Simulation summary

magnesium orthosilicate (Cmc2_1, #36), Co_Mg (6-fold site), 12.5% Co doping | r2SCAN meta-GGA | net spin moment of the cell 3 μB | largest spin moment on one atom 2.570 μB